First-principles data

According to r2SCAN+rVV10, gadolinium zirconium antimonide (GdZrSb) (space group I4/mmm, tetragonal) has a nearest neighbours (Zr–Zr) of 3.02 Å, a nearest neighbours (Zr–Sb) of 3.05 Å and a nearest neighbours (Gd–Sb) of 3.13 Å.